Simulation summary

## AlP0.625As0.375/Ga0.75In0.25P interface, pseudomorphic on AlP(110)
HSE06 + SOC results
ΔE_c (Ga0.75In0.25P relative to AlP0.625As0.375): 0.401 eV
ΔE_v (AlP0.625As0.375 relative to Ga0.75In0.25P): -0.395 eV
calculated band gap of AlP0.625As0.375: 1.911 eV
calculated band gap of Ga0.75In0.25P: 1.916 eV